DFT results

[PBEsol] strontium thallium indium chloride Sr2TlInCl6 in R3, #146: static relative permittivity = 11.4